DFT results

HSE06 gives MnNa2O6Te in No. 146 a birefringence Δn (λ = 193 nm, HSE06 bands) of 0.162 and a n(193 nm, HSE06) of 2.01.